Computed values

At the r2SCAN+U+rVV10 level, hexagonal Mo2Cs3Br9 (space group P63/mmc) shows an rms vibrational amplitude of cesium in the c direction at 298 K of 0.176 Å, a u_rms,⊥c(Cs, 298 K) of 0.165 Å, an rms vibrational amplitude of molybdenum in the c direction at 298 K of 0.134 Å, a u_rms,⊥c(Mo, 298 K) of 0.122 Å, an rms vibrational amplitude of bromine in the c direction at 298 K of 0.159 Å and a u_rms,⊥c(Br, 298 K) of 0.151 Å. According to r2SCAN, trigonal RhCuAsO6 (space group P-31c) has an rms vibrational amplitude of copper in the c direction at 298 K of 0.080 Å, a u_rms,⊥c(Cu, 298 K) of 0.069 Å, an rms vibrational amplitude of rhodium in the c direction at 298 K of 0.065 Å, a u_rms,⊥c(Rh, 298 K) of 0.057 Å, an rms vibrational amplitude of arsenic in the c direction at 298 K of 0.069 Å and a u_rms,⊥c(As, 298 K) of 0.063 Å. According to r2SCAN, orthorhombic LiSiB6 (space group Cmce) has a B a-axis RMS displacement at 298 K of 0.060 Å, a root-mean-square displacement of boron atoms along b at 298 K of 0.060 Å and an rms vibrational amplitude of boron in the c direction at 298 K of 0.058 Å. According to r2SCAN, La2Ag2O2SeS (space group P4mm) has an rms vibrational amplitude of selenium in the c direction at 298 K of 0.095 Å, a u_rms,⊥c(Se, 298 K) of 0.099 Å, an rms vibrational amplitude of sulfur in the c direction at 298 K of 0.097 Å and a u_rms,⊥c(S, 298 K) of 0.104 Å. According to r2SCAN, tetragonal Ni4Y3B4C3 (space group I4/mmm) has an rms vibrational amplitude of carbon in the c direction at 298 K of 0.069 Å and a u_rms,⊥c(C, 298 K) of 0.070 Å. At the r2SCAN level, tetragonal AlCaGeF (space group P4/nmm) shows an rms vibrational amplitude of calcium in the c direction at 298 K of 0.114 Å, a u_rms,⊥c(Ca, 298 K) of 0.100 Å, an rms vibrational amplitude of aluminum in the c direction at 298 K of 0.117 Å, a u_rms,⊥c(Al, 298 K) of 0.084 Å, an rms vibrational amplitude of germanium in the c direction at 298 K of 0.099 Å and a u_rms,⊥c(Ge, 298 K) of 0.093 Å. At the r2SCAN level, Au3SbS3 (space group R3c) shows an rms vibrational amplitude of gold in the c direction at 298 K of 0.128 Å, a u_rms,⊥c(Au, 298 K) of 0.146 Å, an rms vibrational amplitude of antimony in the c direction at 298 K of 0.111 Å, a u_rms,⊥c(Sb, 298 K) of 0.131 Å, an rms vibrational amplitude of sulfur in the c direction at 298 K of 0.126 Å and a u_rms,⊥c(S, 298 K) of 0.128 Å. At the r2SCAN level, orthorhombic Nd4O4Se3 (space group Amm2) shows a Nd a-axis RMS displacement at 298 K of 0.078 Å, a root-mean-square displacement of neodymium atoms along b at 298 K of 0.069 Å, an rms vibrational amplitude of neodymium in the c direction at 298 K of 0.079 Å, an O a-axis RMS displacement at 298 K of 0.081 Å, a root-mean-square displacement of oxygen atoms along b at 298 K of 0.074 Å and an rms vibrational amplitude of oxygen in the c direction at 298 K of 0.093 Å. At the r2SCAN+U level, tetragonal MoGaBa2O6 (space group I4/mmm) shows an rms vibrational amplitude of barium in the c direction at 298 K of 0.072 Å, a u_rms,⊥c(Ba, 298 K) of 0.069 Å, an rms vibrational amplitude of gallium in the c direction at 298 K of 0.072 Å, a u_rms,⊥c(Ga, 298 K) of 0.061 Å, an rms vibrational amplitude of molybdenum in the c direction at 298 K of 0.053 Å and a u_rms,⊥c(Mo, 298 K) of 0.053 Å. According to r2SCAN+U, triclinic Fe9O10 (space group P-1) has a Fe a-axis RMS displacement at 298 K of 0.076 Å, a root-mean-square displacement of iron atoms along b at 298 K of 0.073 Å, an rms vibrational amplitude of iron in the c direction at 298 K of 0.073 Å, an O a-axis RMS displacement at 298 K of 0.078 Å, a root-mean-square displacement of oxygen atoms along b at 298 K of 0.076 Å and an rms vibrational amplitude of oxygen in the c direction at 298 K of 0.077 Å. According to r2SCAN, monoclinic BiSiF7 (space group P21) has a F a-axis RMS displacement at 298 K of 0.124 Å, a root-mean-square displacement of fluorine atoms along b at 298 K of 0.131 Å and an rms vibrational amplitude of fluorine in the c direction at 298 K of 0.115 Å. At the r2SCAN level, tetragonal Zn4Li10O9 (space group P42/nmc) shows an rms vibrational amplitude of lithium in the c direction at 298 K of 0.095 Å, a u_rms,⊥c(Li, 298 K) of 0.101 Å, an rms vibrational amplitude of zinc in the c direction at 298 K of 0.085 Å, a u_rms,⊥c(Zn, 298 K) of 0.076 Å, an rms vibrational amplitude of oxygen in the c direction at 298 K of 0.077 Å and a u_rms,⊥c(O, 298 K) of 0.078 Å. At the r2SCAN level, La2CuInS5 (space group Cmc21) shows an In a-axis RMS displacement at 298 K of 0.097 Å, a root-mean-square displacement of indium atoms along b at 298 K of 0.091 Å, an rms vibrational amplitude of indium in the c direction at 298 K of 0.094 Å, a S a-axis RMS displacement at 298 K of 0.090 Å, a root-mean-square displacement of sulfur atoms along b at 298 K of 0.086 Å and an rms vibrational amplitude of sulfur in the c direction at 298 K of 0.093 Å. At the r2SCAN+rVV10 level, CsLa2CuTeS3 (space group Cmcm) shows a S a-axis RMS displacement at 298 K of 0.099 Å, a root-mean-square displacement of sulfur atoms along b at 298 K of 0.105 Å and an rms vibrational amplitude of sulfur in the c direction at 298 K of 0.091 Å. According to r2SCAN+U, BaMnIrO6 (space group P312) has an rms vibrational amplitude of barium in the c direction at 298 K of 0.078 Å, a u_rms,⊥c(Ba, 298 K) of 0.104 Å, an rms vibrational amplitude of manganese in the c direction at 298 K of 0.084 Å, a u_rms,⊥c(Mn, 298 K) of 0.067 Å, an rms vibrational amplitude of iridium in the c direction at 298 K of 0.079 Å and a u_rms,⊥c(Ir, 298 K) of 0.063 Å. At the r2SCAN level, double perovskite strontium yttrium tantalate shows a Sr a-axis RMS displacement at 298 K of 0.085 Å, a root-mean-square displacement of strontium atoms along b at 298 K of 0.088 Å, an rms vibrational amplitude of strontium in the c direction at 298 K of 0.087 Å, an Y a-axis RMS displacement at 298 K of 0.063 Å, a root-mean-square displacement of yttrium atoms along b at 298 K of 0.062 Å and an rms vibrational amplitude of yttrium in the c direction at 298 K of 0.064 Å. According to r2SCAN, LaY3V4O16 (space group C222) has a La a-axis RMS displacement at 298 K of 0.060 Å, a root-mean-square displacement of lanthanum atoms along b at 298 K of 0.075 Å, an rms vibrational amplitude of lanthanum in the c direction at 298 K of 0.073 Å, an Y a-axis RMS displacement at 298 K of 0.067 Å, a root-mean-square displacement of yttrium atoms along b at 298 K of 0.073 Å and an rms vibrational amplitude of yttrium in the c direction at 298 K of 0.074 Å. At the r2SCAN level, α-lithium orthoborate shows an O a-axis RMS displacement at 298 K of 0.098 Å, a root-mean-square displacement of oxygen atoms along b at 298 K of 0.085 Å and an rms vibrational amplitude of oxygen in the c direction at 298 K of 0.084 Å. At the r2SCAN level, tetragonal BiAgOTe (space group P4/nmm) shows an rms vibrational amplitude of tellurium in the c direction at 298 K of 0.099 Å and a u_rms,⊥c(Te, 298 K) of 0.108 Å. According to r2SCAN, Ag2ZnSnS4 (space group I-4) has an rms vibrational amplitude of silver in the c direction at 298 K of 0.186 Å, a u_rms,⊥c(Ag, 298 K) of 0.174 Å, an rms vibrational amplitude of zinc in the c direction at 298 K of 0.126 Å, a u_rms,⊥c(Zn, 298 K) of 0.127 Å, an rms vibrational amplitude of tin in the c direction at 298 K of 0.107 Å and a u_rms,⊥c(Sn, 298 K) of 0.107 Å. According to r2SCAN+U+rVV10, Rb3CrCl6 (space group R-3c) has an rms vibrational amplitude of rubidium in the c direction at 298 K of 0.177 Å, a u_rms,⊥c(Rb, 298 K) of 0.153 Å, an rms vibrational amplitude of chromium in the c direction at 298 K of 0.134 Å, a u_rms,⊥c(Cr, 298 K) of 0.115 Å, an rms vibrational amplitude of chlorine in the c direction at 298 K of 0.163 Å and a u_rms,⊥c(Cl, 298 K) of 0.145 Å. At the r2SCAN level, SrBiCuOSe2 (space group P21/m) shows a Cu a-axis RMS displacement at 298 K of 0.140 Å, a root-mean-square displacement of copper atoms along b at 298 K of 0.149 Å, an rms vibrational amplitude of copper in the c direction at 298 K of 0.138 Å, an O a-axis RMS displacement at 298 K of 0.102 Å, a root-mean-square displacement of oxygen atoms along b at 298 K of 0.099 Å and an rms vibrational amplitude of oxygen in the c direction at 298 K of 0.106 Å. At the r2SCAN+U level, triclinic K2Mn(SeO4)2·2H2O (space group P-1) shows an O a-axis RMS displacement at 298 K of 0.142 Å, a root-mean-square displacement of oxygen atoms along b at 298 K of 0.150 Å and an rms vibrational amplitude of oxygen in the c direction at 298 K of 0.160 Å. At the r2SCAN+rVV10 level, monoclinic HgAg2GeTe3S (space group Cm) shows an Ag a-axis RMS displacement at 298 K of 0.195 Å, a root-mean-square displacement of silver atoms along b at 298 K of 0.211 Å, an rms vibrational amplitude of silver in the c direction at 298 K of 0.207 Å, a Hg a-axis RMS displacement at 298 K of 0.230 Å, a root-mean-square displacement of mercury atoms along b at 298 K of 0.167 Å and an rms vibrational amplitude of mercury in the c direction at 298 K of 0.185 Å.